First-principles data

8H-ZnS (P63mc), In on Zn's site, site 2b at 1/3 2/3 0.75, in the growth that favours it most by r2SCAN with HSE06 band edges (remark: further charges may be stable) -> formation energy in the +1 charge state with the Fermi level at the valence band maximum -1.52 eV, formation energy in the -1 charge state with the Fermi level at the valence band maximum 4.64 eV